Computed values

LaBi₃Se₆ (#11), Bi_Se center, 2e site, x = 0.57, y = 0.25, z = 0.4, in the growth limit that most favours the defect | r2SCAN+rVV10 with HSE06 band edges (remark: further charges may be stable) | formation energy with the Fermi level at midgap: 0.88 eV
sphalerite (zinc sulfide), F_S center, optimal growth conditions for forming the defect | r2SCAN with HSE06 band edges | formation energy with the Fermi level at midgap: 1.01 eV
GeIrSe (#4), O_Se center, Wyckoff site 2a, (x, y, z) = (0.34, 0.26, 0.94), atomic chemical potentials minimizing the defect formation energy | r2SCAN with HSE06 band edges | formation energy with the Fermi level at midgap: 1.94 eV
YZnAsO (#129), As_O center, optimal growth conditions for forming the defect | r2SCAN with HSE06 band edges | formation energy with the Fermi level at midgap: 4.38 eV
sulvanite-type copper tantalum telluride, N_Te center, optimal growth conditions for forming the defect | r2SCAN+rVV10 with HSE06 band edges | formation energy with the Fermi level at midgap: 2.09 eV
La₃MgAlS₇ (#173), Hᵢ center, optimal growth conditions for forming the defect | r2SCAN with HSE06 band edges (remark: further charges may be stable) | formation energy with the Fermi level at midgap: 1.53 eV
SrZnAsF (#129), V_Zn center, optimal growth conditions for forming the defect | r2SCAN with HSE06 band edges | formation energy with the Fermi level at midgap: 0.27 eV
Zn₃TeS₂ (#9), Al_Zn center, Wyckoff site 4a, (x, y, z) = (0, 0.08, 0), atomic chemical potentials minimizing the defect formation energy | r2SCAN with HSE06 band edges (remark: further charges may be stable) | formation energy with the Fermi level at midgap: 0.11 eV